HgIBr(112) slab [Cmc2_1, #36]
functional: r2SCAN+rVV10
γ_surf: 0.16 J/m^2

LaN [R3m], (11-20) surface
functional: r2SCAN+rVV10
γ_surf: 1.14 J/m^2